According to r2SCAN+rVV10 with HSE06 band edges, a MgO(100)/TiO2(100) [P42/mnm] junction (remark: this method missed its lab check) has a conduction offset (film less substrate) of 2.77 eV.

At the r2SCAN level, PdPt14Al (Amm2) shows a formation energy of -0.15 eV per atom.